Compound  Symmetry  Theory  Remark  Result
hexagonal NiO2  #186  r²SCAN+rVV10  -  cell volume V (6 atoms) 57.77 Å³; volume per atom 9.628 Å³
rock-salt NZr  -  LAK  -  unit cell volume 98.89 Å³; number of atoms in the cell 8
ZnTe  P63/mmc  PET-OMat-S (machine-learned potential)  -  cell volume (Z = 2) 96.82 Å³; volume per atom 24.20 Å³
Bi2CrAlO6  R3  SevenNet-l3i5 (machine-learned potential)  -  conventional cell volume (hexagonal axes, 30 atoms) 357.5 Å³
trigonal Al2Ga3InSb6  #157  PET-OMAD-S (machine-learned potential)  -  volume of the unit cell 355.9 Å³; number of formula units Z 1
Ca3NiAl3Si2  P-62m  DFT (r2SCAN)  -  volume of the conventional unit cell 175.6 Å³; number of atoms in the cell 9
VO2  Cmcm  DFT (PBEsol)  -  conventional cell volume (Z = 8) 275.6 Å³
monoclinic BCuS3Zn  #9  DFT (r2SCAN)  -  unit-cell volume 379.2 Å³; number of formula units Z 4
B20 CoGe  #198  DFT (PBE)  -  conventional cell volume 99.61 Å³; number of formula units Z 4
orthorhombic Cd2Hg3Te5  #44  Stillinger-Weber (force field)  -  volume of the unit cell (20 atoms) 676.2 Å³
trigonal S2Se4TiZr2  #164  rev-vdW-DF2  -  cell volume 205.8 Å³; number of formula units Z 1; volume per atom 22.86 Å³
rhombohedral LaO3Rh  #167  DFT (r2SCAN)  -  conventional cell volume (hexagonal axes, Z = 6) 371.7 Å³
Fe  Fm-3m  DFT (r2SCAN)  doubtful  unit cell volume 39.74 Å³; number of atoms in the cell 4
hexagonal As4CaPd6  #187  DFT (r2SCAN)  -  unit cell volume (Z = 1) 185.9 Å³
monoclinic NiPdV  #12  DFT (r2SCAN)  -  volume of the conventional unit cell 153.2 Å³; number of formula units Z 4
cubic GaPd  #198  LAK  -  volume of the unit cell 125.1 Å³; number of atoms in the cell 8
orthorhombic AgCa2In4Pt  #38  SG4  -  unit cell volume (Z = 2) 364.1 Å³; volume per atom 22.76 Å³
tetragonal B2NP  #122  r²SCANh  -  volume of the conventional unit cell (16 atoms) 136.8 Å³; volume per atom 8.550 Å³
tetragonal C2MoZr  #123  DFT (PBEsol)  -  unit cell volume 45.19 Å³; number of formula units Z 1
tetragonal CaRu2Si2Sr  #99  DFT (r2SCAN)  -  unit cell volume (6 atoms) 129.2 Å³
monoclinic AlInLi2S2Se2  #5  DFT (PBEsol)  -  volume of the unit cell (16 atoms) 360.5 Å³; volume per atom 22.53 Å³
trigonal Ag2Mg4Zn3  #164  DFT (r2SCAN)  -  volume of the unit cell (9 atoms) 156.2 Å³
ScAlIn2O6  Cm  DFT (LDA)  -  volume of the conventional unit cell (20 atoms) 231.2 Å³
Cu2MgSnSe4  I-4  DFT (r2SCAN)  -  unit cell volume (Z = 2) 384.0 Å³; volume per atom 24.00 Å³